Simulation summary

compound & symmetry & system & method & volume [Å³ per atom] \\
\hline
IrPt3 & I4/mmm & - & PET-MAD-S 1.6 (machine-learned potential) & 15.0 \\
La2NiCdO6 & R3 & R3 order with 43% unlike pairs & DFT-PBEsol & 12.7 \\
AgCo6 & C2/m, monoclinic & - & EAM (force field) & 12.1 \\
Cd4Hg2SeTe5 & P3m1, trigonal & - & PET-OMat-S (machine-learned potential) & 35.5 \\